## 1T-hafnium disulfide
PBE+D3(BJ) results
remark: doubtful
unit cell volume: 64.55 Å³
number of formula units Z: 1
volume per atom: 21.52 Å³